Simulation summary

At the r²SCAN+U level, orthorhombic FeOF (space group Imma) shows a volume of the unit cell of 307.4 Å³ and a number of formula units Z of 4. According to DFT (r2SCAN), tetragonal CaB2C2 (space group I4/mcm) has a volume of the unit cell (20 atoms) of 211.2 Å³ and a volume per atom of 10.56 Å³. At the PBE+U level, orthorhombic KCoAlF6 (space group Imma) shows a cell volume V (Z = 4) of 521.3 Å³. According to PET-OMat-S (machine-learned potential), trigonal LaAlWO6 (space group P312) has a unit cell volume (Z = 1) of 118.8 Å³ and a volume per atom of 13.20 Å³.